SCAN predicts that rock-salt CaSe has a volume of 26 Å³ per atom.